DFT results

r2SCAN+DMFT at 600 K with a fixed double counting predicts that Cd9Au6Pd2Co (space group C2/m, monoclinic) (double counting: fixed, bands: r2scan, kelvin: 600) has a relative DMFT spectral weight of the magnetic ions at the poorer gap edge (taken as 0 for no gap or a gap set by a wide band) of 0.00 %.

PBE0 predicts that the Sn-vacancy pair (Sn_Ga–V_In) in InGaZnO4 (indium gallium zinc oxide) (space group P2/m, monoclinic) (alloy with ordered site occupancy) (remark: the host may rearrange around Sn_Ga–v_In(+1); Sn_Ga–v_In(-1) can rearrange into a lower defect; Sn_Ga–v_In can rearrange into a lower defect) has an E(-1/+1) - E_VBM of 1.52 eV.